TaVFe6 in P4/mmm | DFT (r2SCAN) | magnetization M 1.41 μB/atom
CsAg2PS4 in C2 | r2SCAN+rVV10 | magnetization M 0.00 μB/atom
Si5O9Br2 in R3m, #160 | DFT (r2SCAN) | magnetization M 0.00 μB/atom
HfHg2Cl6 in I-4, #82 | r2SCAN+rVV10 | magnetization M 0.00 μB/atom
Mg4KAs3 in R-3m, #166 | DFT (PBE) | magnetization M 0.00 μB/atom
Fe3Na2O6 in C2/m, #12 | r2SCAN+U | magnetization M 0.36 μB/atom
Ti3Cr3O8 in R-3m, #166 | DFT (r2SCAN) | magnetization M 0.57 μB/atom
La2C3 in I-43d, #220 | DFT (PBE) | magnetization M 0.00 μB/atom
BiRhCa in Pnma, #62 | DFT (r2SCAN) | magnetization M 0.00 μB/atom
Ca3H4Te in P4/mmm, #123 | DFT (r2SCAN) | magnetization M 0.00 μB/atom
spinel Co2GeO4 | DFT (PBE) | magnetization M 0.86 μB/atom
Hg3S2F2 in I213, #199 | r2SCAN+rVV10 | magnetization M 0.00 μB/atom
PbAg2Li4Si in R-3m, #166 | r2SCAN+rVV10 | magnetization M 0.00 μB/atom
Mn2Te3O8 in C2/c | r2SCAN+U | magnetization M 0.00 μB/atom
Au7K4Ge2 in R-3m, #166 | DFT (r2SCAN) | magnetization M 0.00 μB/atom
MnLuSi2 in I41/amd, #141 | DFT (r2SCAN) | magnetization M 0.54 μB/atom